DFT results

We ran r2SCAN+U on Ba$_2$NiFe$_{10}$Sn$_2$O$_{22}$ (P$\bar{3}$m1) and found that its calculated dE_g^dir/d ln V is 3.41 eV, its logarithmic derivative of the magnetic moment with respect to volume is 0.07 and its bulk modulus is 144 GPa.
When Ba$_4$RuIr$_2$O$_{10}$ (Cmc2$_1$) is calculated with r²SCAN, the calculated dE_g^dir/d ln V is 0.45 eV, the logarithmic derivative of the magnetic moment with respect to volume is 1.30 and the bulk modulus is 108 GPa.